crystal; symmetry; system; functional; remark; result
Cu₂NaTeCl₈; P1̄; -; r2SCAN+U+rVV10; -; "EFG Vzz (Na) -0.65 ×10²¹ V/m²; electric field gradient asymmetry η at the sodium nucleus 0.67; abs(CQ) for Na 1.63 MHz; Na NQR frequency ν_NQR (highest line) 0.871 MHz; EFG Vzz (Cu) -8.03 ×10²¹ V/m²; electric field gradient asymmetry η at the copper nucleus 0.45"
ordered Cd₀.₅Mg₀.₅S₀.₂₅Se₀.₇₅; P3m1; -; PET-OMAD-S (machine-learned potential); -; V/N 26.2 Å^3/atom
Y₅Si₂B₈; P4/mbm; -; r2SCAN meta-GGA; -; E_form -0.75 eV per atom
Ta₂MnSe₄; C2/m; at 600 K; r2SCAN meta-GGA; "metallic, and in good metals electrons carry most of the heat; the lattice part leaves out scattering by electrons, so may be too high"; "κL,a 1.0 W m⁻¹ K⁻¹; phonon thermal conductivity along b 2.1 W m⁻¹ K⁻¹; lattice thermal conductivity along the c axis 1.7 W m⁻¹ K⁻¹"
Th6C3N2H; C2/m; -; r2SCAN meta-GGA; -; "EFG Vzz (N) -0.05 ×10²¹ V/m²; electric field gradient asymmetry η at the nitrogen nucleus 0.16; abs(CQ) for N 0.024 MHz; N NQR frequency ν_NQR (highest line) 0.019 MHz; EFG Vzz (H) 0.02 ×10²¹ V/m²"
CuYCaS₃; Cmcm; free carriers (electrons); r2SCAN + spin-orbit coupling; -; "Seebeck coefficient S at room temperature and doping concentration 1e+18 cm⁻³ -481 μV/K; Seebeck coefficient S at room temperature and doping concentration 1e+19 cm⁻³ -285 μV/K; Seebeck coefficient S at room temperature and doping concentration 1e+20 cm⁻³ -112 μV/K; Seebeck coefficient S at room temperature and doping concentration 1e+21 cm⁻³ -27 μV/K"
Rb3AgS2; Ibam; -; r2SCAN+rVV10; -; "effective mass of holes in the c direction 1.9 mₑ; hole effective mass along [100] 13 mₑ"
4H-silicon carbide; -; vacancy-assisted diffusion of substitutional Sb on Si sites, q=-2, unpaired electrons: 1; RPA+ on r2SCAN's orbitals; "The program warned of lost_moment; this method missed its lab check"; activation energy for migration at least along [1 2 0] 2.73 eV
InWO₄; Cmmm; +1% biaxial strain in the (001) plane; TPSS; -; "density of states within about 0.2 eV of the Fermi energy 0.200 states/eV per atom; strain energy 1.968 meV per atom; average in-plane stress (tensile positive) 2.798 GPa"
ScTe₄; P4/mcc; -; r2SCAN+rVV10; -; "C_abs/V of a small sphere in water (400–700 nm) 11 μm²/μm³; C_abs/V of a small sphere in water (700–1350 nm) 4.8 μm²/μm³"
indium(I) bromide; Cmcm; -; r2SCANh; of the electrons alone, at long wavelengths; "refractive index (RI) 2.53; n_max − n_min 0.238"
RbCaAs; P4/nmm; electrons; HSE06 + spin-orbit coupling; -; "Seebeck coefficient S at T = 900 K and doping concentration 1e+18 cm⁻³ -456 μV/K; Seebeck coefficient S at T = 900 K and doping concentration 1e+19 cm⁻³ -263 μV/K; Seebeck coefficient S at T = 900 K and doping concentration 1e+20 cm⁻³ -106 μV/K"
Ni(NH3)2C2O4; C2/c; -; r2SCAN+U+rVV10 shifted to the HSE06 gap; -; "index of refraction at 589 nm along a principal axis tilted 22° from a 1.51; nb(589 nm) 1.60; refractive index (589 nm, 16° from c) 1.64"
D022 zirconium trialuminide; -; temperature: 1200; PET-MAD, by classical dynamics; -; average coefficient of linear thermal expansion between 300 K and 1200 K from MD simulations using a universal machine-learning potential 12.6 ppm/K
BaB₂TeO₆; R3̄; -; r2SCAN meta-GGA; -; "EFG Vzz (Ba) -8.08 ×10²¹ V/m²; electric field gradient asymmetry η at the barium nucleus 0.00; abs(CQ) for Ba 46.1 MHz; Ba NQR frequency ν_NQR (highest line) 23.1 MHz; EFG Vzz (B) 2.60 ×10²¹ V/m²; electric field gradient asymmetry η at the boron nucleus 0.00"
Ni₂Co; C2/m; -; r2SCAN meta-GGA; -; "PDOS(EF) of cobalt 3d orbitals per eV per atom of Co 0.94; PDOS(EF) of nickel 3d orbitals per eV per atom of Ni 0.84"